r2SCAN with HSE06 band edges predicts that Mg on the Ga site in α-AgGaO$_{2}$ (μ$_{i}$ fixed by the host's decomposition phases) has a formation energy in the 0 charge state with the Fermi level at the valence band maximum of 1.69 eV and a formation energy in the -1 charge state with the Fermi level at the valence band maximum of 1.78 eV.